DFT results

r²SCAN gives trigonal Am1 Cs3 O6 Sb2 [P-3m1, trigonal] a magnitude of the Am spin magnetic moment with spin-orbit coupling of 5.27 Bohr magnetons and a net spin moment μS from a spin-orbit calculation of 5.82 μB per formula unit.

DD-RSH-CAM predicts that a W substitutional on Zn in zinc-blende ZnSe has a spectral width of the emission at T = 300 K (e⁻ capture, initial q = +2) of 0.35 eV.

r²SCAN predicts that tetragonal V2WRh9 intermetallic [P4/mmm, tetragonal] has an Im ε_inter at ħω = 0.5 eV of 25, an Im ε_inter at ħω = 0.75 eV of 49, an Im ε_inter at ħω = 1 eV of 78, an Im ε_inter at ħω = 1.25 eV of 78, an Im ε_inter at ħω = 1.5 eV of 65 and an Im ε_inter at ħω = 2 eV of 64.

r²SCAN+rVV10 predicts that monoclinic Ge1 N1 O2 [Pm, monoclinic] has a single-crystal elastic constant C44 of 6.3 GPa, a single-crystal elastic constant C55 of 10.7 GPa, a single-crystal elastic constant C66 of 14.5 GPa, a single-crystal elastic constant C15 of 1.5 GPa, a single-crystal elastic constant C25 of 3.3 GPa and a single-crystal elastic constant C35 of -2.1 GPa.

r²SCAN+rVV10 gives tetragonal CoPt(101) on top of tetragonal Li2CN2(101) a smallest cross-interface atomic separation of 2.17 angstrom and an interface dipole potential step ΔV of 2.08 eV.

optB86b-vdW predicts that monoclinic Na2SnZrTe4 (sodium tin zirconium telluride) [P2/m, monoclinic] (remark: doubtful: it includes the strain energy of another functional's geometry) has an E_form of -0.8 eV atom⁻¹.

r²SCAN gives cubic CrCoIrAl intermetallic [F-43m, cubic] a local magnetic moment on Cr of 1.90 Bohr magnetons, a local magnetic moment on Co of 1.30 Bohr magnetons and a local magnetic moment on Al of -0.07 Bohr magnetons.

r²SCAN+rVV10 predicts that a (10-14) slab of rhombohedral YAgS2 (yttrium silver sulfide) [R3m, rhombohedral] has a surface energy per unit area of 0.6 J/m².

r²SCAN predicts that trigonal strontium magnesium tantalate [P-3m1, trigonal] has a splitting of the top two valence bands of 0.00 eV.

r²SCAN+rVV10 predicts that R-3 Mo3Te4(01-12) on C2/m CuAl(001) has a W_sep of 0.998 J/m², a smallest cross-interface atomic separation of 2.46 angstrom and a ΔΦ (Mo3Te4 relative to CuAl) of 0.785 eV.

r²SCAN+U shifted to the HSE06 gap gives monoclinic Ge1 O9 V3 [Cc, monoclinic] a real part of the refractive index at 589 nm with the electric field 6° off the a axis of 2.43, a refractive index (589 nm, nearly ⊥ ab plane) of 2.93 and a refractive index along the b axis at 589 nm of 3.02.

PET-OMat-S (machine-learned potential) gives a neutral Pt-on-Ni antisite (site 5 of 6) in Pt5Ni6 [P1] (33-atom cell, Ni-rich) a defect formation enthalpy ΔHf of 0.2 eV.

r²SCAN gives Sc6AuZn5 [Cmmm] a nearest-neighbour Sc–Zn distance of 2.84 angstrom and a nearest-neighbour Sc–Au distance of 2.89 angstrom.

r²SCAN with spin–orbit coupling gives cubic TiCoNiSi (titanium cobalt nickel silicide) [F-43m, cubic] a μ_orb of Co (spins ∥ [1 −1 1]) of 0.032 Bohr magnetons, a μ_orb of Ni (spins ∥ [1 −1 1]) of 0.011 Bohr magnetons and a μ_orb of Ni (spins ∥ [110]) of 0.010 Bohr magnetons.

r²SCAN+rVV10 shifted to the HSE06 gap predicts that orthorhombic Ge1 S2 Tl1 [Pnma, orthorhombic] has a calculated onset–gap separation (E_onset − E_gap) of 0.27 eV, a direct absorption onset at α = 10 μm⁻¹ of 2.91 eV, a direct absorption coefficient at 589 nm of 0.00 per μm and an ideal solar cell efficiency for a 0.5 μm thick absorber with direct absorption only of 13.4 %.

BLYP+U predicts that cubic Ba2UNiO6 (barium uranium nickel oxide) [Fm-3m, cubic] has a highest spin moment of any atom of 1.725 Bohr magnetons.

r²SCAN+rVV10 predicts that neptunium-237 Mössbauer spectra of rhombohedral Rb3Ac3NpS8 (rubidium actinium neptunium sulfide) [R-3m, rhombohedral] has a δ(Np) relative to NpAl2 of -2 mm/s.

r²SCAN gives rhombohedral Ti2Ta2NbC5 (titanium tantalum niobium carbide) [R3m, rhombohedral] a single-crystal elastic constant C11 of 585 GPa, a single-crystal elastic constant C12 of 150 GPa, a single-crystal elastic constant C13 of 170 GPa, a single-crystal elastic constant C33 of 552 GPa, a single-crystal elastic constant C44 of 227 GPa and a single-crystal elastic constant C14 of 24.0 GPa.

r²SCAN with spin–orbit coupling gives n-type carriers in tarbuttite (zinc hydroxyphosphate) a peak thermoelectric power factor per relaxation time at 300 K of 2.7 ×10¹⁰ W/(m K² s), a peak thermoelectric power factor per relaxation time at 600 K of 7.6 ×10¹⁰ W/(m K² s) and a peak thermoelectric power factor per relaxation time at 900 K of 14 ×10¹⁰ W/(m K² s).

r²SCAN+rVV10 shifted to the HSE06 gap predicts that hexagonal I1 O1 Rb3 [P63/mmc, hexagonal] has a calculated onset–gap separation (E_onset − E_gap) of 0.09 eV, a direct absorption onset at α = 10 μm⁻¹ of 4.30 eV, a direct absorption coefficient at 589 nm of 1.9 per μm and an ideal solar cell efficiency for a 0.5 μm thick absorber with direct absorption only of 20.6 %.

GGA-PBEsol gives tetragonal Ca2MgHg4Ga3 intermetallic [P-4m2, tetragonal] a single-crystal elastic constant C33 of 90.99 GPa, a single-crystal elastic constant C44 of 19.47 GPa, a VRH Poisson's ratio of 0.343, a longitudinal wave speed cL in a polycrystal of 3.150 km/s, a polycrystalline shear wave velocity of 1.539 km/s and a Debye temperature (elastic) of 182.4 K.

r²SCAN gives tetragonal ordered Ni3Sn0.2Ge0.8 [P4/mmm, tetragonal] a magnetization M of 0.0 μB/atom.

HSE predicts that the (100) surface of Nb2Pd3S8 [Pbam] (ending in S over Pd, S, S, Nb and S, from the bulk band edges) has a surface IP of 6.0 eV.

r²SCAN+rVV10 with HSE06 band edges gives a Cr substitutional on Na in orthorhombic Na2AuSb (sodium gold antimonide) [Cmcm, orthorhombic] a zero-phonon line (ZPL) for electron capture at q = +1 of 0.44 eV, a Franck–Condon relaxation energy on electron trapping by the +1 charge state of 0.14 eV, a ⟨ħω⟩ (e⁻ capture, initial q = +1) of 11 meV, a Huang–Rhys factor (lower bound) for electron capture in the +1 charge state of 12.7, a classical barrier for nonradiative electron capture in the +1 charge state of 0.15 eV and a photoluminescence peak energy for radiative recombination of a conduction-band electron with the defect in charge state +1 of 0.30 eV.

r²SCAN+rVV10 gives rhombohedral Nb1 S1 Se1 [R3m, rhombohedral] a conduction-band density-of-states effective mass of 5.7 m_0, an effective density of states for electrons at T = 300 K of 3.4e+20 per cm³, a splitting between the lowest CB and the next like-spin CB of 0.09 eV, an effective mass of a hole (m*h) of 3.1 m_0, a mdh* of 9.2 m_0 and an effective valence band density of states (300 K) of 7e+20 per cm³.

AM05 gives VNi7Ge2 [I4/mmm] (at 6 GPa) a volume per atom of 12 Å^3/atom.

r²SCAN+U predicts that monoclinic Ni2 O6 Rb2 Te1 [C2/m, monoclinic] has a Rb root mean square displacement (1D RMSD) at 298 K of 0.131 angstrom, a Ni root mean square displacement (1D RMSD) at 298 K of 0.074 angstrom, a Te root mean square displacement (1D RMSD) at 298 K of 0.062 angstrom and an O root mean square displacement (1D RMSD) at 298 K of 0.081 angstrom.

r²SCAN+U gives a neutral O vacancy in NiTiTeO6 [P-31c] (O-rich) a defect formation enthalpy ΔHf of 2.9 eV.

r²SCAN+rVV10 gives monoclinic F2 N2 Pd1 [C2/m, monoclinic] (remark: without LO-TO splitting) a top zone-centre optical mode of 2403 cm-1.

GGA-PBEsol predicts that orthorhombic CoIrPt4 intermetallic [Cmmm, orthorhombic] has a density of 20.09 g/cm³, an average distance from each atom to its closest neighbor of 2.666 angstrom, a lattice parameter along the a axis of 3.832 angstrom, a unit-cell parameter b of 11.60 angstrom, a c lattice constant of 3.836 angstrom and an average nearest-neighbor distance at the 12-coordinate Ir site of 2.683 angstrom.

r²SCAN+rVV10 shifted to the HSE06 gap predicts that monoclinic C14H8N2O4 [Pc, monoclinic] has a principal refractive index at 589 nm (axis inclined 8° to c) of 1.56, a refractive index along the b axis at 589 nm of 1.98 and a refractive index nearly perpendicular to (100) at a wavelength of 589 nm of 2.11.

r²SCAN predicts that Cu3Au5 [Cmmm] has an E_form of 0.0 eV atom⁻¹.